Formula; Space group; Case; Functional; Result
SrPd2In2; I4/mmm; wavelength: 633, thickness: 10; DFT (PBEsol); "smallest principal value of ħω_p 4.56 eV; spectral reflectance at 633 nm 75 %; negative of the ratio of the real to the imaginary part of the permittivity at 633 nm 1.45; CIELAB lightness 84; a* value 3; colour coordinate b* 27"
CaMgCd; P4/nmm; wavelength: 800, thickness: 10; DFT (PBEsol); "smallest principal value of ħω_p 3.89 eV; median-to-maximum ratio of the plasma frequencies along the three principal axes 1; spectral reflectance at 800 nm 83 %; negative of the ratio of the real to the imaginary part of the permittivity at 800 nm 1.61; CIELAB lightness 88; a* value 1"
SnNbS2; R-3m; wavelength: 633, thickness: 10; DFT (PBE); "smallest principal value of ħω_p 1.91 eV; spectral reflectance at 633 nm 62 %; negative of the ratio of the real to the imaginary part of the permittivity at 633 nm 0.71; CIELAB lightness 81; a* value -2; colour coordinate b* 11"
CaCd3; Pm-3m; wavelength: 532, thickness: 10; DFT (PBEsol); "smallest principal value of ħω_p 7.47 eV; spectral reflectance at 532 nm 87 %; negative of the ratio of the real to the imaginary part of the permittivity at 532 nm 3.62; CIELAB lightness 95; a* value -1; colour coordinate b* 6"
SrCuGe; P63/mmc; -; DFT (r2SCAN); "smallest principal value of ħω_p 1.06 eV; solar absorptivity of a planar surface 41 %; negative of the ratio of the real to the imaginary part of the permittivity at 555 nm 0.41; spectral reflectance at 555 nm 65 %; difference in %R between polarizations (λ = 555 nm) 37 points"
ZrSCl; Cmcm; -; r2SCAN+rVV10; "smallest principal value of ħω_p 0.22 eV; solar absorptivity of a planar surface 57 %; negative of the ratio of the real to the imaginary part of the permittivity at 633 nm 0.00; spectral reflectance at 633 nm 40 %"
LiSc2O3; C2/m; -; DFT (r2SCAN); "smallest principal value of ħω_p 3.69 eV; solar absorptivity of a planar surface 50 %; negative of the ratio of the real to the imaginary part of the permittivity at 633 nm 1.03; spectral reflectance at 633 nm 50 %; T_vis (daylight, 10 nm thick film) 87 %; difference in %R between polarizations (λ = 633 nm) 24 points"
CsMo3S3; P63/m; wavelength: 633, thickness: 10; DFT (PBE); "smallest principal value of ħω_p 0.00 eV; transparency bandwidth above the lowest plasmon energy 1.14 eV; spectral reflectance at 633 nm 34 %; negative of the ratio of the real to the imaginary part of the permittivity at 633 nm 0.00; CIELAB lightness 69; a* value -5"
LuRuB2; Pnma; wavelength: 633, thickness: 10; DFT (r2SCAN); "smallest principal value of ħω_p 2.12 eV; spectral reflectance at 633 nm 51 %; negative of the ratio of the real to the imaginary part of the permittivity at 633 nm 0.00; CIELAB lightness 77; a* value -3; colour coordinate b* 9"
LiPtAl2; Fm-3m; -; DFT (r2SCAN); "smallest principal value of ħω_p 7.14 eV; solar absorptivity of a planar surface 30 %; negative of the ratio of the real to the imaginary part of the permittivity at 800 nm 5.41; spectral reflectance at 800 nm 92 %; T_vis (daylight, 10 nm thick film) 85 %; difference in %R between polarizations (λ = 800 nm) 0 points"
Mg6AuGa2; P-62m; wavelength: 300, thickness: 10; DFT (PBEsol); "smallest principal value of ħω_p 4.81 eV; median-to-maximum ratio of the plasma frequencies along the three principal axes 0.78; spectral reflectance at 300 nm 80 %; negative of the ratio of the real to the imaginary part of the permittivity at 300 nm 2.69; CIELAB lightness 91; a* value 2"
Lu2NiPd; P4/mmm; wavelength: 633, thickness: 10; DFT (r2SCAN); "smallest principal value of ħω_p 6.34 eV; median-to-maximum ratio of the plasma frequencies along the three principal axes 0.98; spectral reflectance at 633 nm 56 %; negative of the ratio of the real to the imaginary part of the permittivity at 633 nm 0.64; CIELAB lightness 74; a* value 5"
HfMoSi; F-43m; wavelength: 633, thickness: 10; DFT (PBE); "smallest principal value of ħω_p 4.72 eV; spectral reflectance at 633 nm 61 %; negative of the ratio of the real to the imaginary part of the permittivity at 633 nm 0.29; CIELAB lightness 80; a* value 4; colour coordinate b* -7"
NaCa3Cu2O6; Cm; -; r2SCAN+rVV10; "smallest principal value of ħω_p 0.18 eV; solar absorptivity of a planar surface 69 %; negative of the ratio of the real to the imaginary part of the permittivity at 633 nm 0.00; spectral reflectance at 633 nm 27 %"
PbZn17Sn2S17; P3m1; wavelength: 555, thickness: 200; DFT (r2SCAN); "smallest principal value of ħω_p 0.00 eV; median-to-maximum ratio of the plasma frequencies along the three principal axes 1; spectral reflectance at 555 nm 19 %; negative of the ratio of the real to the imaginary part of the permittivity at 555 nm 0.00; CIELAB lightness 51; a* value 4"
TiTaO4; Cmmm; -; r2SCAN+rVV10; "smallest principal value of ħω_p 2.72 eV; solar absorptivity of a planar surface 69 %; negative of the ratio of the real to the imaginary part of the permittivity at 633 nm 0.00; spectral reflectance at 633 nm 13 %"